Simulation summary

Compound, Symmetry, System, observed, Functional, Remark, Result
monoclinic ZrO2, P21/c, Ca on Zr's site next to Ti on Zr's site, -, HSE06, the host may rearrange around Ca_Zr–Ti_Zr(0); the host may rearrange around Ca_Zr(0), complex binding energy for (Ca_Zr-Ti_Zr)× from Ca_Zr× + Ti_Zr× (positive if bound) 0.51 eV
a-ZnO-WO3-GeO2 (molar ratio 67:20:13), -, -, -, r2SCAN+rVV10, a learned potential made the glass, density 5.78 g/cm3
Nb3Au2, I4/mmm, -, -, r²SCAN, -, Re(ε) at 633 nm -10; imaginary part of the relative permittivity at 633 nm 26
CeMn3B2, P6/mmm, -, -, GGA-PBEsol, -, net magnetization 0.65 μB/atom
c-boron arsenide, -, -, "zone-centre TO phonon = 704 cm⁻¹ (zincblende, 11B-dominated mode in natural-isotope BAs, no LO-TO splitting observed, Raman spectroscopy)", PBE0, -, long-wavelength transverse optical (TO) phonon frequency 721 cm-1
RuCuSn4, I4/mcm, -, -, r²SCAN, -, "number of electrons in occupied 5p states per Sn atom 2.6; tin 5p band centre (filled states only, Fermi level at zero) -3.59 eV"
Mn3SnC, Pm-3m, -, -, r²SCAN, -, unscreened free-carrier plasma energy ħω_p 2.54 eV; lowest bulk plasmon energy 15.99 eV; solar-weighted absorptance of an optically thick sample 46 %; daylight transmittance of a 10 nm film 26 %; avg. Im ε_inter for λ from 800 to 2500 nm 37
Ba2Si3O8, P21/c, -, density = 3.93 g/cm³, r²SCAN, -, density 3.95 g/cm3; E_hull (compound itself excluded from the hull) 0 meV atom⁻¹; energy of cohesion 6.34 eV atom⁻¹
CoHPO4·H2O, R-3, -, -, r2SCAN+U, -, net magnetization 0.12 T
Al4PAs2Sb, I-42m, +2% uniaxial strain along [100], -, GFN1-xTB (tight binding), -, lowest zone-center optical phonon frequency (negative if imaginary) 45.40 cm-1
YZrZn, P4/nmm, -, -, r²SCAN, -, enthalpy of formation -0.18 eV atom⁻¹
MgZnSeS, P3m1, n-type conduction, -, HSE06 with spin–orbit coupling, -, Seebeck coefficient at 900 K and a carrier concentration of 1e+18 cm⁻³ -421 μV/K; Seebeck coefficient at 900 K and a carrier concentration of 1e+19 cm⁻³ -230 μV/K; Seebeck coefficient at 900 K and a carrier concentration of 1e+20 cm⁻³ -82 μV/K
K2SnCl6 (potassium hexachlorostannate), P21/c, -, "K2SnCl6 (Fm-3m): refractive index = 1.6717 (single crystal, at 486.1 nm)", r2SCAN+rVV10 shifted to the HSE06 gap, -, refractive index n (λ → ∞) 1.73; high-frequency relative permittivity 3.00; refractive index at a wavelength of 589 nm 1.76; double refraction at long wavelengths 0.001; 589 nm birefringence 0.001; Abbe number 35
Al4SnS7, Pc, -, -, r²SCAN, -, Al RMS displacement per axis at 298 K 0.104 Å; Sn RMS displacement per axis at 298 K 0.140 Å; S RMS displacement per axis at 298 K 0.115 Å
a-Se39Te38Ge23, -, -, -, r2SCAN+rVV10, a learned potential made the glass, static dielectric constant (electronic + ionic) 14.6
BaMgPd, Pnma, -, -, r²SCAN, -, Mg–Pd nearest-neighbor distance 2.75 Å; Ba–Pd nearest-neighbor distance 3.32 Å